Calculated properties

Compound, Symmetry, System, Functional, Result
Mg2Hg2SeTe3, P-4m2, -, DFT-r2SCAN, lowest q = 0 optical phonon frequency ν_opt (minus sign if imaginary) 20.81 cm-1
Cd6Te5Se, #8, +0.75% biaxial strain in the (010) plane, bond-order (force field), lowest q = 0 optical phonon frequency ν_opt (minus sign if imaginary) 40.28 cm-1
CuHg2GaSe4, #121, -, BLYP+D3(BJ), lowest q = 0 optical phonon frequency ν_opt (minus sign if imaginary) 27.88 cm-1
Dy2RePt3Si4, #115, -, MACE-MPA-0 (machine-learned potential), lowest q = 0 optical phonon frequency ν_opt (minus sign if imaginary) 59.72 cm-1
La3YAs4, Cmmm, -, MACE-MPA-0 (machine-learned potential), lowest q = 0 optical phonon frequency ν_opt (minus sign if imaginary) 74.67 cm-1
TiMo7, #123, -1% biaxial strain in the (001) plane, DFT-PBEsol, lowest q = 0 optical phonon frequency ν_opt (minus sign if imaginary) 158.8 cm-1
MgGe2HgTe4, #10, -, DFT-r2SCAN, lowest q = 0 optical phonon frequency ν_opt (minus sign if imaginary) 12.82 cm-1
In2Ga2STe3, P3m1, -3% biaxial strain in the (0001) plane, rVV10, lowest q = 0 optical phonon frequency ν_opt (minus sign if imaginary) 16.71 cm-1
ScHfO, #129, -, SevenNet-0 (machine-learned potential), lowest q = 0 optical phonon frequency ν_opt (minus sign if imaginary) 85.60 cm-1
Cr3N, P6322, -, DFT-r2SCAN, lowest q = 0 optical phonon frequency ν_opt (minus sign if imaginary) 133.9 cm-1
LuBS3, #12, -, DFT-r2SCAN, lowest q = 0 optical phonon frequency ν_opt (minus sign if imaginary) 77.48 cm-1; mean high-frequency relative permittivity 6.947; orientationally averaged refractive index in the long-wavelength limit 2.636
Al2B3N5, #119, at 2 GPa, PET-OMat-S (machine-learned potential), lowest q = 0 optical phonon frequency ν_opt (minus sign if imaginary) 204.4 cm-1
hafnium germanate (HfGeO4), #88, "+2.4% uniaxial strain along [100], other dimensions held", DFT-r2SCAN, lowest q = 0 optical phonon frequency ν_opt (minus sign if imaginary) 135.0 cm-1; mean high-frequency relative permittivity 4.376; orientationally averaged refractive index in the long-wavelength limit 2.092
NbCoNiAl, #216, at 3 GPa, DFT-r2SCAN, lowest q = 0 optical phonon frequency ν_opt (minus sign if imaginary) 183.0 cm-1
TaTiV2Pd12, I4/mmm, -, MACE-MPA-0 (machine-learned potential), lowest q = 0 optical phonon frequency ν_opt (minus sign if imaginary) 60.14 cm-1
Ga3Al2N3P2, #160, -, DFT-PBEsol, lowest q = 0 optical phonon frequency ν_opt (minus sign if imaginary) 61.40 cm-1